| crystal | space group | theory | result |
|---|---|---|---|
| zircon-type HfSiO4 | - | hybrid DFT (HSE06) | conventional cell volume 259.0 Å³; number of atoms in the cell 24; volume per atom 10.79 Å³ |
| BeSe | P42/mnm | GFN1-xTB (tight binding) | conventional cell volume 143.0 Å³; number of formula units Z 4; volume per atom 17.87 Å³ |
| MnFe2Al | I4/mmm | DFT-PBEsol | conventional cell volume 87.62 Å³; number of formula units Z 2; volume per atom 10.95 Å³ |
| HfTe | P4/nmm | optPBE-vdW | conventional cell volume (4 atoms) 103.1 Å³ |
| NiAs-type MgTe | P63/mmc | MACE-MPA-0 (machine-learned potential) | conventional cell volume (4 atoms) 106.4 Å³ |
| C20H18F2N2O4 | P-1 | rVV10 | conventional cell volume 802.9 Å³; number of atoms in the cell 92 |
| TmMgAg2Zn2 | C2221 | DFT (r2SCAN) | conventional cell volume 438.5 Å³; number of formula units Z 4 |
| Ru2O3 | C2/m | DFT (r2SCAN) | conventional cell volume 215.2 Å³; number of atoms in the cell 20 |